Computed values

Cd5HgTe6 (P31m) by r²SCAN (remark: doubtful) → κ_lat ⊥ c at 300 K 1.790 W m-1 K-1